DFT results

La$_{2}$Ru$_{3}$Si (space group R$\bar{3}$m); r2SCAN; plasma frequency ω$_{p}$: 3.39 eV; Fermi velocity v$_{F}$ (rms): 3.51 ×10⁵ m/s; ρ$_{0}$ × λ: 17.5 ×10⁻¹⁶ Ω m²; lowest plasma frequency ω$_{p}$: 3.36 eV; maximum plasma frequency: 3.47 eV; resistivity–mean free path product along the best axis: 17.5 ×10⁻¹⁶ Ω m²
ScCoGe (space group Pnma); r2SCAN; plasma frequency ω$_{p}$: 1.49 eV; Fermi velocity v$_{F}$ (rms): 2.10 ×10⁵ m/s; ρ$_{0}$ × λ: 51.9 ×10⁻¹⁶ Ω m²; lowest plasma frequency ω$_{p}$: 1.42 eV; maximum plasma frequency: 1.56 eV; resistivity–mean free path product along the best axis: 46.5 ×10⁻¹⁶ Ω m²
Hf$_{6}$Sn$_{2}$As (space group P$\bar{6}$2m); r2SCAN; plasma frequency ω$_{p}$: 2.39 eV; Fermi velocity v$_{F}$ (rms): 4.01 ×10⁵ m/s; ρ$_{0}$ × λ: 36.6 ×10⁻¹⁶ Ω m²; lowest plasma frequency ω$_{p}$: 1.49 eV; maximum plasma frequency: 3.55 eV; resistivity–mean free path product along the best axis: 17.1 ×10⁻¹⁶ Ω m²
MnPdP (space group P$\bar{6}$2m); r2SCAN; plasma frequency ω$_{p}$: 1.88 eV; Fermi velocity v$_{F}$ (rms): 2.16 ×10⁵ m/s; ρ$_{0}$ × λ: 32.6 ×10⁻¹⁶ Ω m²; lowest plasma frequency ω$_{p}$: 1.61 eV; maximum plasma frequency: 2.32 eV; resistivity–mean free path product along the best axis: 22.6 ×10⁻¹⁶ Ω m²
Ca$_{5}$Mg$_{3}$ (space group Cmmm); r2SCAN; plasma frequency ω$_{p}$: 3.29 eV; Fermi velocity v$_{F}$ (rms): 3.91 ×10⁵ m/s; ρ$_{0}$ × λ: 19.6 ×10⁻¹⁶ Ω m²; lowest plasma frequency ω$_{p}$: 3.08 eV; maximum plasma frequency: 3.45 eV; resistivity–mean free path product along the best axis: 18.0 ×10⁻¹⁶ Ω m²
SrAgF6 (space group R-3m); r2SCAN; plasma frequency ω$_{p}$: 1.85 eV; Fermi velocity v$_{F}$ (rms): 2.72 ×10⁵ m/s; ρ$_{0}$ × λ: 39.5 ×10⁻¹⁶ Ω m²; lowest plasma frequency ω$_{p}$: 1.53 eV; maximum plasma frequency: 2.37 eV; resistivity–mean free path product along the best axis: 25.8 ×10⁻¹⁶ Ω m²
Mg$_{5}$NiAu$_{4}$ (space group P4/mmm); r2SCAN; plasma frequency ω$_{p}$: 7.19 eV; Fermi velocity v$_{F}$ (rms): 10.3 ×10⁵ m/s; ρ$_{0}$ × λ: 10.2 ×10⁻¹⁶ Ω m²; lowest plasma frequency ω$_{p}$: 6.30 eV; maximum plasma frequency: 7.59 eV; resistivity–mean free path product along the best axis: 9.38 ×10⁻¹⁶ Ω m²
CoRhIr$_{2}$ (space group I4/mmm); r2SCAN; plasma frequency ω$_{p}$: 6.37 eV; Fermi velocity v$_{F}$ (rms): 5.52 ×10⁵ m/s; ρ$_{0}$ × λ: 7.24 ×10⁻¹⁶ Ω m²; lowest plasma frequency ω$_{p}$: 5.85 eV; maximum plasma frequency: 6.61 eV; resistivity–mean free path product along the best axis: 6.95 ×10⁻¹⁶ Ω m²
tetragonal AuV2TaN (space group No. 123); r2SCAN; plasma frequency ω$_{p}$: 3.14 eV; Fermi velocity v$_{F}$ (rms): 3.13 ×10⁵ m/s; ρ$_{0}$ × λ: 16.7 ×10⁻¹⁶ Ω m²; lowest plasma frequency ω$_{p}$: 2.73 eV; maximum plasma frequency: 3.33 eV; resistivity–mean free path product along the best axis: 15.1 ×10⁻¹⁶ Ω m²
Ca$_{2}$Cu$_{3}$Si$_{2}$ (space group C2/m); r2SCAN; plasma frequency ω$_{p}$: 4.03 eV; Fermi velocity v$_{F}$ (rms): 5.21 ×10⁵ m/s; ρ$_{0}$ × λ: 16.9 ×10⁻¹⁶ Ω m²; lowest plasma frequency ω$_{p}$: 3.06 eV; maximum plasma frequency: 4.69 eV; resistivity–mean free path product along the best axis: 13.5 ×10⁻¹⁶ Ω m²
Sr$_{2}$InSn$_{2}$ (space group P4/mnc); r2SCAN; plasma frequency ω$_{p}$: 2.58 eV; Fermi velocity v$_{F}$ (rms): 5.76 ×10⁵ m/s; ρ$_{0}$ × λ: 46.3 ×10⁻¹⁶ Ω m²; lowest plasma frequency ω$_{p}$: 1.10 eV; maximum plasma frequency: 3.06 eV; resistivity–mean free path product along the best axis: 33.7 ×10⁻¹⁶ Ω m²
BaMgIn (space group C2/m); r2SCAN; plasma frequency ω$_{p}$: 2.84 eV; Fermi velocity v$_{F}$ (rms): 3.58 ×10⁵ m/s; ρ$_{0}$ × λ: 23.4 ×10⁻¹⁶ Ω m²; lowest plasma frequency ω$_{p}$: 2.24 eV; maximum plasma frequency: 3.13 eV; resistivity–mean free path product along the best axis: 19.4 ×10⁻¹⁶ Ω m²